According to DFT (r2SCAN), Zn<sub>3</sub>SeS<sub>2</sub> (No. 9) has an electron Frohlich coupling of 0.479, an electron polaron binding of 18 meV, an electron polaron mass of 0.19 m_e, a hole Frohlich coupling of 0.996, a hole polaron binding of 39 meV and a mean longitudinal polar phonon of 38 meV. At the r2SCAN shifted to the HSE06 gap + SOC level, orthorhombic Bi<sub>2</sub>SiO<sub>5</sub> (No. 36) shows a refractive index at 589 nm (along a) of 2.16, a refractive index at 589 nm (along b) of 2.24 and a refractive index at 589 nm (along c) of 2.26. At the DFT-PBEsol level, AlCu<sub>5</sub> (No. 10) shows an elastic Debye temperature of 363.8 K. At the r2SCAN+rVV10 level, NaCdAs<sub>7</sub>O<sub>18</sub> (No. 160) shows an energy of formation of -1.42 eV per atom. At the derived from AMSET without the carriers' screening of phonons (r2SCAN's bands fitted to HSE06's, with spin-orbit coupling), and from the phonons' Boltzmann equation (r2SCAN+rVV10) level, HgIn<sub>2</sub>Te<sub>4</sub> (No. 146) (temperature: 300) shows a peak figure of merit with holes at 600 K for the lattice scaled from 300 K of 0.66. According to PET-OMat-S (machine-learned potential), VGa<sub>12</sub> (No. 204) has a shear modulus (Hill average) of 16.20 GPa, a Young's modulus (Hill average) of 44.38 GPa, an elastic constant C11 of 73.91 GPa, an elastic constant C12 of 48.14 GPa, an elastic constant C44 of 18.88 GPa and a Poisson's ratio (Hill average) of 0.370. According to r2SCAN+rVV10, BiGeO4 (I41/a) has a density of 8.10 g/cm³, an energy above competing phases of 99 meV/atom, a cohesive energy of 4.41 eV/atom and a states at Fermi level of 0.33 per eV per atom. According to DFT (r2SCAN), Ba<sub>3</sub>SrGe<sub>2</sub>Te<sub>8</sub> (No. 6) has a volume of 38.2 Å³ per atom. At the hybrid DFT (HSE06) level, the (100) surface of RbNaS (P4/nmm) (9.3 Å film) shows a mean distance to the nearest neighbour of 2.882 Å, a distance between the film's outermost nuclei of 7.032 Å and a shortest distance between two atoms of 2.660 Å. At the optB88-vdW level, Ca<sub>2</sub>AuP (No. 160) shows a shear modulus (Hill average) of 18.23 GPa, a Young's modulus (Hill average) of 47.69 GPa, an elastic constant C11 of 70.11 GPa, an elastic constant C12 of 33.56 GPa and an elastic constant C13 of 25.88 GPa. According to DFT (LDA), ZrNbCr<sub>2</sub>Ge<sub>2</sub> (No. 99) has a net moment of 0.11 μB per atom. According to r2SCAN+U, MgV2O5 (Cmcm) (at 600 K) has a cubic forces at classical thermal displacements percent of harmonic of 21, a four phonon percent of heat carrying phonons scattering of 28 and a tunnelling percent of conductivity of 20. At the r2SCAN+rVV10 level, Ba<sub>2</sub>LaInTe<sub>5</sub> (No. 36) shows a volume of 37.4 Å³ per atom. According to r2SCAN+rVV10, La<sub>7</sub>Br<sub>12</sub>Cl (No. 148) has a hole mass (in the ab plane) of 41 m_e and a hole mass (along c) of 0.13 m_e. According to r2SCAN+rVV10, Cs2SBr4 (I4/mmm) has an electron density of states mass of 3.8 m_e, an effective density of conduction states at 300 K of 1.8e+20 per cm³, a distance to the next conduction band of 0.70 eV, a hole mass of 14 m_e, a hole density of states mass of 16 m_e and an effective density of valence states at 300 K of 1.5e+21 per cm³. At the r2SCAN+rVV10 level, PtBi<sub>5</sub> (No. 8) shows a mean Bader charge (Pt) of -0.92 e and a mean Bader charge (Bi) of 0.18 e. At the DFT-PBEsol level, Cs<sub>2</sub>K<sub>2</sub>Mg<sub>4</sub>SbP<sub>3</sub> (No. 107) shows a volume of 28.6 Å³ per atom. At the r2SCAN+rVV10 level, CsPrGaPS<sub>2</sub> (No. 12) (remark: 4f moments left out) shows a net moment of 0.00 μB per atom. At the r2SCAN+U+rVV10 level, Rb<sub>2</sub>Fe<sub>2</sub>Cl<sub>7</sub> (No. 12) shows an energy of formation of -1.48 eV per atom. According to r2SCAN+rVV10, TlC<sub>6</sub>OF<sub>5</sub> (No. 2) has an elastic constant (C11) of 24.8 GPa, an elastic constant (C12) of 14.7 GPa, an elastic constant (C13) of 14.1 GPa, an elastic constant (C22) of 33.3 GPa, an elastic constant (C23) of 12.5 GPa and an elastic constant (C33) of 28.6 GPa. At the DFT (r2SCAN) level, V<sub>4</sub>AgGaC<sub>2</sub> (No. 187) shows an electrons per atom (filled shells, Ga 4p) of 2.3, a band centre from the Fermi level (filled shells, Ga 4p) of -3.52 eV, an electrons per atom (filled shells, C 2p) of 3.3 and a band centre from the Fermi level (filled shells, C 2p) of -4.69 eV. According to hybrid DFT (HSE06), Zn on S's site in 15R-ZnS (R3m) (site 3a at 0 0 0.32) (remark: further charges may be stable) has a transition level above valence band (+2/+1) of 1.83 eV, a transition level below conduction band (+2/+1) of 1.59 eV, a transition level above valence band (+1/0) of 2.01 eV, a transition level below conduction band (+1/0) of 1.41 eV, a transition level above valence band (0/-1) of 2.90 eV and a transition level below conduction band (0/-1) of 0.52 eV. According to r2SCAN+rVV10, a cubic Al(100)/cubic MgSe<sub>2</sub>(100) junction (remark: this method failed a lab check: work of separation) has a work of separation of 1.32 J/m². According to PET-MAD-S 1.6 (machine-learned potential), tetragonal zircon BiVO4 (I41/amd) has a bulk modulus of 114 GPa. In the lab, BiVO4 (C2/c) shows a bulk modulus of 150 GPa. At the DFT (r2SCAN) level, CaMg2PtAl3Ge2 (Amm2) shows a calculated band gap of 0.00 eV. According to r2SCAN+rVV10 with HSE06 band edges, P63/mmc WS2(0001) on P-3m1 Ho2O2Se(0001) (remark: 4f levels left out) has a valence offset (film less substrate) of -0.77 eV and a conduction offset (film less substrate) of -2.23 eV. According to r2SCAN+U, BaCeI4 (C2/c) has a field gradient Vzz (Ba) of 4.10 ×10²¹ V/m², a field gradient's asymmetry (Ba) of 0.67, a quadrupole coupling size (Ba) of 23.4 MHz and a highest NQR line (Ba) of 12.5 MHz. At the r2SCAN with HSE06 band edges level, the Cr<sub>Al</sub> defect in Al<sub>4</sub>GeO<sub>8</sub> (No. 12) (site 4i at 0.46 0 0.29, in the growth that favours it most) shows a formation energy with Fermi level at valence band top (charge +3) of -1.71 eV, a formation energy with Fermi level at valence band top (charge +2) of -1.65 eV, a formation energy with Fermi level at valence band top (charge +1) of -0.88 eV, a formation energy with Fermi level at valence band top (charge 0) of 1.94 eV, a formation energy with Fermi level at valence band top (charge -1) of 6.54 eV and a formation energy with Fermi level at valence band top (charge -2) of 12.89 eV. At the DFT (r2SCAN) level, La<sub>2</sub>YPt<sub>2</sub> (No. 127) shows a calculated band gap with spin-orbit coupling of 0.00 eV. At the DFT (r2SCAN) level, Ba<sub>2</sub>ScAlO<sub>5</sub> (No. 8) shows a mean electronic permittivity of 3.72. At the HSE06, on the structure from r2SCAN, of the electrons alone, at long wavelengths level, ScGaO<sub>3</sub> (No. 185) shows a birefringence in HSE06 of 0.010 and a refractive index in HSE06 of 1.969. At the DFT (r2SCAN) level, NiIr (No. 187) shows an absorption of a small sphere in water (400 to 700 nm) of 9.7 μm²/μm³ and an absorption of a small sphere in water (700 to 1350 nm) of 3.0 μm²/μm³.